DFT results

La2Ni (Cmcm) by r²SCAN => formation energy from the elements -0.18 eV per atom
Bi₂FeGaO₆ (bismuth iron gallium oxide) (R3), (0001) slab by r2SCAN+U (remark: may be polar) => E_surf 1.01 J m⁻²